Simulation summary

r2SCAN+rVV10 run on Cl8 Cu2 Ga2 Se7 (C2/c, no. 15) finished: E_hull = 0.0 meV atom⁻¹, cohesive energy Ec = 3.05 eV/atom, D_calc = 3.56 g/cc
r2SCAN+rVV10 run on Cs1 P2 Pa1 (R-3m, no. 166) finished: E_hull = 0.0 meV atom⁻¹, cohesive energy Ec = 4.71 eV/atom, D_calc = 5.78 g/cc, DFT+SOC formation energy = -1.042 eV/atom
r2SCAN+rVV10 run on C13H17BrClNO2 (P21) finished: E_hull = 264 meV atom⁻¹, cohesive energy Ec = 4.52 eV/atom, D_calc = 1.65 g/cc
r2SCAN+U run on Ca1 F6 Tl1 V1 (Imma, no. 74) finished: E_hull = 41 meV atom⁻¹, D_calc = 4.85 g/cc, DFT+SOC formation energy = -3.241 eV/atom
r2SCAN+U run on V4O7F5 (P1) finished: E_hull = 17 meV atom⁻¹, D_calc = 3.52 g/cc
r2SCAN+U run on Na2Ti3Cl8 (C2/m) finished: E_hull = 3 meV atom⁻¹, D_calc = 2.46 g/cc
r2SCAN run on Al1 Cs2 H6 K1 (Fm-3m, no. 225) finished: E_hull = 0.0 meV atom⁻¹, cohesive energy Ec = 2.33 eV/atom, D_calc = 3.25 g/cc
r2SCAN+rVV10 run on Pb1 Si1 Te3 (C2/m, no. 12) finished: E_hull = 56 meV atom⁻¹, cohesive energy Ec = 3.28 eV/atom, D_calc = 5.99 g/cc, DFT+SOC formation energy = -0.152 eV/atom
r2SCAN+rVV10 run on Rb2 Se5 V1 (C2, no. 5) finished: E_hull = 56 meV atom⁻¹, cohesive energy Ec = 3.42 eV/atom, D_calc = 3.99 g/cc
r2SCAN+U+rVV10 run on Ag1 Cl6 K2 V1 (I4/m, no. 87) finished: E_hull = 4 meV atom⁻¹, D_calc = 3.04 g/cc
r2SCAN+rVV10 run on Au2 Ba1 S1 Se3 Si1 (P1, no. 1) finished: E_hull = 46 meV atom⁻¹, cohesive energy Ec = 4.11 eV/atom, D_calc = 6.55 g/cc, DFT+SOC formation energy = -0.861 eV/atom
r2SCAN run on Ca3 O7 Zr2 (Cmcm, no. 63) finished: E_hull = 61 meV atom⁻¹, cohesive energy Ec = 6.60 eV/atom, D_calc = 4.20 g/cc
r2SCAN+U run on K2 O6 Pu1 Rb3 (C2/m, no. 12) finished: E_hull = 0.0 meV atom⁻¹, D_calc = 4.90 g/cc
r2SCAN run on Cm2Sn2O7 (Fd-3m, no. 227) finished: E_hull = 0.0 meV atom⁻¹, cohesive energy Ec = 5.79 eV/atom, D_calc = 9.46 g/cc, net magnetic moment = 0.00 μB per formula unit, DFT+SOC formation energy = -2.687 eV/atom
r2SCAN+rVV10 run on KAgSrCl4 (P21/m) finished: E_hull = 81 meV atom⁻¹, cohesive energy Ec = 3.64 eV/atom, D_calc = 3.23 g/cc
r2SCAN run on H1 I1 Li2 O1 (Pnma, no. 62) finished: E_hull = 0.0 meV atom⁻¹, cohesive energy Ec = 3.48 eV/atom, D_calc = 2.74 g/cc, DFT+SOC formation energy = -1.559 eV/atom
r2SCAN+U run on Mg3 Mn2 O14 Si4 (C2/c, no. 15) finished: E_hull = 76 meV atom⁻¹, D_calc = 3.31 g/cc
r2SCAN+U+rVV10 run on Ca1 I6 Li2 Mn1 (R3, no. 146) finished: E_hull = 36 meV atom⁻¹, D_calc = 4.40 g/cc, DFT+SOC formation energy = -1.303 eV/atom
r2SCAN run on LiCuPtO4 (Imma) finished: E_hull = 0.0 meV atom⁻¹, cohesive energy Ec = 4.25 eV/atom, D_calc = 7.33 g/cc, DFT+SOC formation energy = -1.049 eV/atom
r2SCAN run on Na2Ti3O7-type Li2Ti3O7 finished: E_hull = 20 meV atom⁻¹, cohesive energy Ec = 6.17 eV/atom, D_calc = 3.43 g/cc
r2SCAN run on L21 Fe2TiGe finished: E_hull = 95 meV atom⁻¹, cohesive energy Ec = 4.76 eV/atom, D_calc = 8.18 g/cc
r2SCAN+U+rVV10 run on RbK2MnBr6 (P21/c) finished: E_hull = 70 meV atom⁻¹, D_calc = 3.50 g/cc
r2SCAN+rVV10 run on I10 Pt1 Y6 (P-1, no. 2) finished: E_hull = 0.0 meV atom⁻¹, cohesive energy Ec = 4.26 eV/atom, D_calc = 5.29 g/cc, DFT+SOC formation energy = -1.502 eV/atom
r2SCAN+rVV10 run on C28H16N4O2S2 (P-1) finished: E_hull = 319 meV atom⁻¹, cohesive energy Ec = 5.40 eV/atom, D_calc = 1.54 g/cc
r2SCAN+U run on TlCo2O4 (P2/m) finished: E_hull = 163 meV atom⁻¹, D_calc = 7.09 g/cc, DFT+SOC formation energy = -0.975 eV/atom
r2SCAN run on Cu1 F6 Ti1 (P-1, no. 2) finished: E_hull = 0.0 meV atom⁻¹, cohesive energy Ec = 4.71 eV/atom, D_calc = 3.70 g/cc
r2SCAN+rVV10 run on Pm1 Se4 Tb1 Tl2 (P2/m, no. 10) (remark: 4f levels left out) finished: E_hull = 2 meV atom⁻¹, D_calc = 7.29 g/cc, DFT+SOC formation energy = -1.565 eV/atom
r2SCAN+rVV10 run on Rb2LiCmI6 (Fm-3m) finished: E_hull = 51 meV atom⁻¹, cohesive energy Ec = 3.17 eV/atom, D_calc = 4.69 g/cc, net magnetic moment = 0.00 μB per formula unit, DFT+SOC formation energy = -1.533 eV/atom
r2SCAN+U run on Br6 K1 Rb2 U1 (C2/m, no. 12) finished: E_hull = 36 meV atom⁻¹, D_calc = 3.77 g/cc
r2SCAN+rVV10 run on Cl5 Cs1 K2 Sr1 (Immm, no. 71) finished: E_hull = 74 meV atom⁻¹, cohesive energy Ec = 3.69 eV/atom, D_calc = 2.51 g/cc
r2SCAN run on MgCdZn2S4 (I-42m) finished: E_hull = 25 meV atom⁻¹, cohesive energy Ec = 3.28 eV/atom, D_calc = 3.79 g/cc
r2SCAN+rVV10 run on Cd1 Pu1 Te3 Tl1 (Cmcm, no. 63) finished: E_hull = 14 meV atom⁻¹, cohesive energy Ec = 3.34 eV/atom, D_calc = 7.80 g/cc, DFT+SOC formation energy = -0.810 eV/atom